Computed values

Compound & Space group & Case & Functional & Magnetic-ion character at the poorer band edge in DMFT, set to 0 if gapless or if a wide band determines the gap [%] \\
\hline
tetragonal TiCrIr2 & I4/mmm, #139 & double counting: fixed, bands: r2scan, kelvin: 600 & r2SCAN+DMFT at 600 K with a fixed double counting & 0.00 \\
trigonal Sr7Ni2Pd15 & P-3m1, #164 & double counting: fixed, bands: r2scan, kelvin: 600 & r2SCAN+DMFT at 600 K with a fixed double counting & 0.00 \\
orthorhombic CoAl4 & Cmmm, #65 & - & r2SCAN+DMFT at 600 K with a fixed double counting & 0.00 \\
cubic Ti6MnSb & Pm-3, #200 & double counting: fixed, bands: pbesol, kelvin: 600 & PBEsol+DMFT at 600 K with a fixed double counting & 0.00 \\